First-principles data

1. V₂RhPt [P4/mmm, No. 123]: r2SCAN field gradient Vzz (V) 2.59 ×10²¹ V/m², field gradient's asymmetry (V) 0.14, quadrupole coupling size (V) 3.26 MHz, highest NQR line (V) 0.698 MHz, field gradient Vzz (Rh) 3.25 ×10²¹ V/m², field gradient's asymmetry (Rh) 0.00